Simulation summary

r²SCAN run on orthorhombic Ca₇RhN₆ in Ibam, orthorhombic finished: ΔE_hull = 88 meV atom⁻¹, cohesive energy = 4.26 eV/atom, volumetric mass density = 3.46 g cm⁻³
mBEEF run on PtVMoS6 in Cm, at 1 GPa finished: density of states within about 0.2 eV of the Fermi energy = 0.340 states/eV per atom
r2SCAN+rVV10 run on rhombohedral RbTbSe₂(101̄1)/tetragonal BaAu₂O₄(100) stack finished: work of separation W_sep = 1.63 J/m^2, shortest interfacial contact distance = 1.85 angstrom, dipole-induced potential shift at the interface = -1.73 eV
HSE06 + spin-orbit coupling run on triclinic FeSi₄P₄ in P1, triclinic finished: intrinsic thermopower along the most conductive direction at 900 K = -359 μV K⁻¹, intrinsic Seebeck coefficient along the second most conductive axis at 900 K = -564 μV K⁻¹, Seebeck coefficient S of the undoped material at 900 K along the principal axis of lowest conductivity = -136 μV K⁻¹